Simulation summary

Sm3Sb5O12 (I-43m, no. 217) / DFT (r2SCAN) (remark: signs depend on the cell's orientation) / e14: 0.27 C/m2
Ba3As2P (P-62m, no. 189) / r2SCAN+rVV10 and r2SCAN (remark: signs depend on the cell's orientation) / e11: -0.05 C/m2